DFT results

Formula; Space group; Case; Theory; Result
SrCa3Ni; P-1, triclinic; -; r2SCAN, with independent particles; "imaginary part of the film's refractive index at 365 nm 1.76; 365 nm refractive index (RI) of the film 0.81"
Pb2CdSSe2; I4mm, tetragonal; (1 0 0) face, 8.4 Å thick film; PET-OMat-S (machine-learned potential); surface energy γ 0.16 J m-2
NbCoSi; P4/nmm; -; r2SCAN; interband ε2 averaged over 800–2500 nm 39
Hf6AlGaP; P-6, hexagonal; -; HSE06; electronic DOS in a window of about ±0.2 eV centered on the Fermi energy 0.396 states/eV per atom
ScMnPdPt; F-43m, cubic; -; r2SCAN; "local magnetic moment on Mn 4.22 μB; local magnetic moment on Pd 0.14 μB; local magnetic moment on Pt 0.19 μB"
Tl3WF6; C2/m, monoclinic; -; r2SCAN+U; "conduction-band density-of-states effective mass 0.96 m_e; conduction band effective density of states Nc at 300 K 2.4e+19 cm^-3; energy difference from the first conduction band to the next with the same spin 1.00 eV; separation between the spin-up and spin-down conduction band minima 0.08 eV; hole mass 5.2 m_e; hole DOS mass mdh 3.4 m_e"
ordered Ag2Sn0.5Si0.5STe2; Cm, monoclinic; -; HSE06; "smallest first-neighbour distance of silicon 2.185 Å; longest Si bond length in the first coordination shell 2.482 Å"
LaBi3O4Cl4; Amm2; -; r2SCAN; "avg. Bader vol. (La) 18.4 Å^3; avg. Bader vol. (Bi) 18.7 Å^3; avg. Bader vol. (O) 12.2 Å^3; avg. Bader vol. (Cl) 26.8 Å^3"